DFT results

[DFT (r2SCAN)] Al4Cr2O9 [P-3c1, No. 165]: mean spins with what they induce (Cr) = 2.95 μB
[r2SCAN+rVV10] BeCrCs2Se4 [Fddd, No. 70]: mean spins with what they induce (Cr) = 2 μB
[r2SCAN+rVV10] C32H30Mn2N2O10 [P-1, No. 2]: mean spins with what they induce (Mn) = 5 μB
[r2SCAN+U] CuLu2O14S2Te2 [P-1, No. 2]: mean spins with what they induce (Cu) = 1 μB
[DFT (r2SCAN)] Ca2CoIrO6 [P2_1/c, No. 14]: mean spins with what they induce (Co) = 3.09 μB, mean spins with what they induce (Ir) = 2.51 μB
[DFT (r2SCAN)] Al9Ti2Y3 [Immm, No. 71]: mean spins with what they induce (Ti) = 1.07 μB
[DFT (r2SCAN)] Co3CuZr2 [P6_3/mmc, No. 194]: mean spins with what they induce (Co) = 1.14 μB
[DFT (r2SCAN)] MoSe6V2 [C2/m, No. 12]: mean spins with what they induce (V) = 0.55 μB
[DFT (r2SCAN)] Au2Hf [I4/mmm, No. 139]: mean spins with what they induce (Hf) = 0.16 μB
[r2SCAN+rVV10] C10H14MnN4O8 [P-1, No. 2]: mean spins with what they induce (Mn) = 5 μB
[DFT (r2SCAN)] F4Rh [Fdd2, No. 43]: mean spins with what they induce (Rh) = 1 μB
[DFT (r2SCAN)] Ba2IrO6Pb [C2/m, No. 12]: mean spins with what they induce (Ir) = 2.85 μB
[r2SCAN+U] O9Sr3V2Zr [C2, No. 5]: mean spins with what they induce (V) = 1 μB
[DFT (r2SCAN)] AgF6K2Pd [Fm-3m, No. 225]: mean spins with what they induce (Pd) = 0.99 μB
[DFT (r2SCAN)] CuO4RuZn [Imma, No. 74]: mean spins with what they induce (Cu) = 0.85 μB, mean spins with what they induce (Ru) = 1.91 μB
[DFT (r2SCAN)] La2NiO3F2 [Cccm]: mean spins with what they induce (Ni) = 1.86 μB
[r2SCAN+U] Mg2MnO4Zn [I-42m, No. 121]: mean spins with what they induce (Mn) = 5 μB
[DFT (r2SCAN)] CoMnP2Sr [I-4m2, No. 119]: mean spins with what they induce (Mn) = 3.21 μB, mean spins with what they induce (Co) = 1.29 μB
[DFT (r2SCAN)] AgCrS2 [R-3m]: mean spins with what they induce (Cr) = 3 μB
[DFT (r2SCAN)] AgBr6Mn2 [P-31m, No. 162]: mean spins with what they induce (Mn) = 4.49 μB
[DFT (r2SCAN)] CaO6RhSb [P-31c, No. 163]: mean spins with what they induce (Rh) = 1.99 μB
[DFT (r2SCAN)] Mn4MoTa [F-43m, No. 216] (remark: With all its spins parallel, the crystal lies 110 meV per spin above this order in r2SCAN, which is far less than in the model. So its spins don't follow the model, and none of these values can be relied on): mean spins with what they induce (Mn) = 2.73 μB
[DFT (r2SCAN)] Ag2V2O7 [Fdd2]: mean spins with what they induce (Ag) = 0.77 μB